DFT results

r²SCAN+U run on Na2FeCl4 (space group I41/amd, tetragonal) finished: altermagnetic (AM) stabilisation energy ΔE = min(E_non-AM) − min(EAM) = 0.4 meV per magnetic atom, avg. altermagnetic splitting ΔE_avg = 0.026 eV, max. AM spin splitting = 0.17 eV